- Cd2SeI2 (P-3m1): QSGW least direct gap by QSGW 2.77 eV